DFT results

[DFT-PBE] LiPdSi2 (Cmcm): conventional cell volume (Z = 4) = 260.8 Å³